r2SCAN+rVV10 run on Ba2AuGaTe5 (No. 36) finished: Drude plasma energy ħΩ_p = 0.63 eV, root-mean-square Fermi velocity = 2.02 ×10⁵ m/s, ρ0λ product = 306 ×10⁻¹⁶ Ω m², minimum unscreened plasma frequency = 0.16 eV, largest principal value of ωp = 1.01 eV, resistivity–mean free path product along the best axis = 129 ×10⁻¹⁶ Ω m²
r²SCAN run on Ti2MnIr (No. 225) finished: Drude plasma energy ħΩ_p = 3.15 eV, root-mean-square Fermi velocity = 5.06 ×10⁵ m/s, ρ0λ product = 27.3 ×10⁻¹⁶ Ω m²